Calculated properties

Task: estimate the hybrid DFT (HSE06) result for AgHgF3 in R3c.
Answer: theoretical band gap 1.6 eV

Q: What does DFT (r2SCAN) give for CaAcOs2N4 in I4/mmm?
A: The density of states at the Fermi level with spin-orbit coupling is 0.29 per eV per atom.

Task: estimate the r2SCAN+rVV10 result for LiMg2InTe4 in I-42m.
Answer: energy separation ΔE to the next valence band 0.00 eV

Q: What does DFT (r2SCAN) give for BaSi4O9 in P-6c2?
A: The direction-averaged coefficient of linear thermal expansion (CLTE) at 300 K is 3.0 ×10⁻⁶ K⁻¹, the mean αL (300–1000 K) is 4.4 ×10⁻⁶ K⁻¹, the full-QHA average linear expansion coefficient α at 300 K is 3.0 ×10⁻⁶ K⁻¹, the mean Gruneisen coefficient γ(300 K) is 0.61, the thermal pressure coefficient at 300 K is 1.3 MPa/K and the zero-point volume expansion is 0.68 % of volume.

Task: estimate the HSEsol result for Ag3Sn3Ge2P6 in I-43m.
Answer: net magnetization 0.0 Bohr magnetons per atom

Q: What does hybrid DFT (HSE06) give for Ba2NpHfO6 in C2/m?
A: The theoretical band gap is 3.7 eV.

Task: estimate the r2SCAN+U result for Sr2CoPoO6 in P21/c.
Answer: spacing between the uppermost valence band and the next one of like spin 0.01 eV

Q: What does DFT (r2SCAN) give for AgAuZn2 in Fm-3m?
A: The abs. cross section per particle volume (small sphere in water, 400–700 nm) is 23 μm²/μm³ and the abs. cross section per particle volume (small sphere in water, 700–1350 nm) is 0.58 μm²/μm³.